DFT results

monoclinic Ac$_{3}$OsBr$_{3}$ (space group P2$_{1}$/m) by r²SCAN+rVV10 => actinium 6d occupation number per atom 1.9, band center ε_6d − E$_{F}$ of occupied Ac states -2.84 eV, actinium 5f occupation number per atom 0.3, band center ε_5f − E$_{F}$ of occupied Ac states -3.02 eV, osmium 5d occupation number per atom 7.0, band center ε_5d − E$_{F}$ of occupied Os states -1.92 eV
La2Cu4GaAl (space group P-3m1) by r2SCAN => gallium 4s occupation number per atom 1.3, band center ε_4s − E$_{F}$ of occupied Ga states -6.91 eV, gallium 4p occupation number per atom 2.7, band center ε_4p − E$_{F}$ of occupied Ga states -2.58 eV, aluminum 3p occupation number per atom 2.7, band center ε_3p − E$_{F}$ of occupied Al states -2.52 eV
orthorhombic HfZr$_{5}$N$_{3}$ (space group Cmmm) by r2SCAN => hafnium 5d occupation number per atom 2.7, band center ε_5d − E$_{F}$ of occupied Hf states -2.23 eV, zirconium 4d occupation number per atom 2.8, band center ε_4d − E$_{F}$ of occupied Zr states -2.11 eV, nitrogen 2p occupation number per atom 4.1, band center ε_2p − E$_{F}$ of occupied N states -4.88 eV
CrFe3Rh6 (space group P21/m) by r2SCAN => chromium 3d occupation number per atom 4.9, band center ε_3d − E$_{F}$ of occupied Cr states -2.36 eV, iron 3d occupation number per atom 6.4, band center ε_3d − E$_{F}$ of occupied Fe states -3.47 eV, rhodium 4d occupation number per atom 8.3, band center ε_4d − E$_{F}$ of occupied Rh states -2.83 eV
tetragonal La$_{3}$Y$_{4}$ (space group I4/mmm) by r2SCAN => lanthanum 5d occupation number per atom 2.4, band center ε_5d − E$_{F}$ of occupied La states -0.95 eV, lanthanum 4f occupation number per atom 0.1, band center ε_4f − E$_{F}$ of occupied La states -0.60 eV, yttrium 4d occupation number per atom 1.9, band center ε_4d − E$_{F}$ of occupied Y states -0.88 eV
monoclinic Zr$_{8}$NbBi$_{2}$ (space group C2/m) by r2SCAN => bismuth 6p occupation number per atom 3.6, band center ε_6p − E$_{F}$ of occupied Bi states -3.55 eV
monoclinic Nb$_{4}$FeRu$_{5}$ (space group C2/m) by r2SCAN => niobium 4d occupation number per atom 4.1, band center ε_4d − E$_{F}$ of occupied Nb states -3.14 eV, iron 3d occupation number per atom 6.7, band center ε_3d − E$_{F}$ of occupied Fe states -2.29 eV, ruthenium 4d occupation number per atom 7.3, band center ε_4d − E$_{F}$ of occupied Ru states -2.98 eV
monoclinic NaTl$_{2}$Cr$_{3}$F$_{12}$ (space group C2/m) by r²SCAN+U => thallium 6s occupation number per atom 1.9, centroid of the occupied Tl 6s PDOS (E$_{VBM}$ = 0) -2.19 eV, thallium 6p occupation number per atom 0.4, centroid of the occupied Tl 6p PDOS (E$_{VBM}$ = 0) -3.02 eV, chromium 3d occupation number per atom 3.9, centroid of the occupied Cr 3d PDOS (E$_{VBM}$ = 0) -2.21 eV